Calculated properties

Compound & Space group & Method & B (HSE06) [GPa] & G_HSE06 [GPa] & Young's modulus calculated with HSE06 [GPa] \\
\hline
Zr3SnO8 & P1 & DFT-HSE06 & 205 & 88 & 232 \\